Computed values

| Crystal | Space group | Theory | Remark | Piezoelectric strain constant d14 [pC/N] | Piezoelectric strain constant d16 [pC/N] | Piezoelectric strain constant d21 [pC/N] | Piezoelectric strain constant d22 [pC/N] | Piezoelectric strain constant d23 [pC/N] | Piezoelectric strain constant d25 [pC/N] |
|---|---|---|---|---|---|---|---|---|---|
| NaVO2F2 | P2_1 | r2SCAN | signs depend on the cell's orientation | 0.4 | -0.1 | -15.6 | 31.4 | -4.2 | -2.8 |